r2SCAN+U run on Co2SbO5 in P1 finished: highest magnetic moment on any atom = 2.70 μ_B, Js = 0.00 T, ferromagnetic stabilization energy relative to the lowest competing magnetic order = -83 meV per magnetic atom
r2SCAN+rVV10 run on BaTl4Pb4 in I4/mmm finished: calculated Eg = 0.00 eV